r2SCAN meta-GGA gives the Ga–a-HfO$_{2}$ interface (remark: a learned potential made the glass; this method failed a lab check: effective work function on HfO₂) an effective metal work function of 3.892 eV.

r2SCAN meta-GGA gives the Cd$_{3}$Al–a-HfO$_{2}$ interface (remark: a learned potential made the glass; this method failed a lab check: effective work function on HfO₂) an effective metal work function of 3.614 eV.

r2SCAN meta-GGA predicts that the crystalline NbRu–a-HfSiO$_{4}$ interface, interfacial oxygen 2 nm⁻² (remark: a learned potential made the glass; this method failed its lab check) has an effective metal work function of 4.356 eV.

r2SCAN meta-GGA predicts that the BaTc–a-HfO$_{2}$ interface (remark: a learned potential made the glass; this method failed a lab check: effective work function on HfO₂) has an effective metal work function of 3.263 eV.

r2SCAN meta-GGA predicts that MoW on amorphous SiO2 (remark: a learned potential made the glass) has an effective metal work function of 4.08 eV, a work function Φ of the detached electrode of 4.04 eV and an ideal work of separation with unrelaxed surfaces of 1.97 J/m².

r2SCAN meta-GGA gives the crystalline Nb$_{3}$Os–a-ZrO$_{2}$ interface (remark: a learned potential made the glass; this method failed its lab check) an effective metal work function of 3.768 eV.

r2SCAN meta-GGA predicts that the AuW–a-SiO$_{2}$ interface (remark: a learned potential made the glass) has an effective metal work function of 4.35 eV, a work function Φ of the detached electrode of 4.59 eV and an ideal work of separation with unrelaxed surfaces of 0.142 J/m².

r2SCAN meta-GGA predicts that the Nb$_{3}$Tc–a-HfO$_{2}$ interface (remark: a learned potential made the glass; this method failed a lab check: effective work function on HfO₂) has an effective metal work function of 3.79 eV.